When Ni5RhGe2 (Pbam) is calculated with r²SCAN, the saturation magnetisation μ_0M_s is 0.17 T and the spin polarization at the Fermi level is -68 %.
When MnRhTiSe4 (Cm, #8) is calculated with r²SCAN, the saturation magnetisation μ_0M_s is 0.34 T and the spin polarization at the Fermi level is -62 %.
When La3Rh6Sb2 (Im-3m, #229) is calculated with r²SCAN, the saturation magnetisation μ_0M_s is 0.025 T and the spin polarization at the Fermi level is -1 %.
We ran r²SCAN on Y2Ni4Ga3Ge (P-4m2, #115) and found that its saturation magnetisation μ_0M_s is 0.051 T and its spin polarization at the Fermi level is 2 %.
We ran r²SCAN on Mo3S3I (R-3, #148) and found that its saturation magnetisation μ_0M_s is 0.059 T and its spin polarization at the Fermi level is -28 %.
We ran r²SCAN+U on MgZnV2O6 (Cm) and found that its saturation magnetisation μ_0M_s is 0.18 T.
When Mn2Pt9Zn (P4/mmm, #123) is calculated with r²SCAN, the saturation magnetisation μ_0M_s is 0.59 T and the spin polarization at the Fermi level is 15 %.
When NaPuMoO4(SeO4) (I-4, #82) is calculated with r²SCAN+U, the saturation magnetisation μ_0M_s is 0.37 T.
We ran r²SCAN on Ca3ScSe4 (Cmmm) and found that its saturation magnetisation μ_0M_s is 0.009 T and its spin polarization at the Fermi level is 9 %.
We ran r²SCAN on Sr5Cu2Zn (I4/mcm) and found that its saturation magnetisation μ_0M_s is 0.010 T and its spin polarization at the Fermi level is -1 %.
We ran r²SCAN on AgCuSnF6 (P-31c, #163) and found that its saturation magnetisation μ_0M_s is 0.005 T and its spin polarization at the Fermi level is -88 %.
We ran r²SCAN+rVV10 on C26H26Cu2N8O8 (P-1, #2) and found that its saturation magnetisation μ_0M_s is 0.034 T.